Simulation summary

At the GGA-PBEsol level, Fe14CoCd [Cmmm] (+1.2% biaxial strain in the (001) plane) (remark: doubtful) shows an E$_{strained}$ − E$_{unstrained}$ of 3.144 meV atom⁻¹. According to r²SCAN, CaTiP2O8 [C2/m] (remark: doubtful) has a CBM effective mass of 2.57 m0. At the r²SCAN+rVV10 level, Sn (100) deposited on BaWO$_{4}$ (101) (scheelite structure) shows an interfacial distance of 2.84 angstrom. According to PBEsol with spin–orbit coupling, Pt$_{5}$ZnP [P4/mmm, no. 123] has an electrical resistivity at 300 K of 27 uOhm cm.